## hexagonal V2TiSe4Te2 [P-6m2]
PBEsol+DMFT results
electronic heat capacity coefficient γ: 33.903 mJ/(mol K²)

## MgRuAl [Pmmm]
PBEsol+DMFT results
electronic heat capacity coefficient γ: 8.814 mJ/(mol K²)

## orthorhombic Ti4N3O [Cmmm], with the lattice vectors of Ti4C3O
PBEsol+DMFT results
electronic heat capacity coefficient γ: 9.960 mJ/(mol K²)

## hexagonal Ni3In2Bi [P6/mmm]
PBEsol+DMFT results
electronic heat capacity coefficient γ: 10.548 mJ/(mol K²)